crystal, method, remark, threshold voltage shift ΔVth [V], increase in total thickness (Δd) [Å], per-cation energy referenced to the corresponding crystalline oxide [eV]
amorphous SiO2/predominantly crystalline HfO2 with an oxide layer of 75% barium and 25% boron, r2SCAN meta-GGA, a learned potential made the glass, -1.201, 2.842, -1.314
amorphous SiO2/predominantly crystalline HfO2 with an oxide layer of 75% calcium and 25% tungsten, r2SCAN meta-GGA, a learned potential made the glass, -0.670, 2.615, -0.576
amorphous SiO2/predominantly crystalline HfO2 with an oxide layer of 75% thorium and 25% molybdenum, r2SCAN meta-GGA, a learned potential made the glass, -0.302, 3.483, 0.410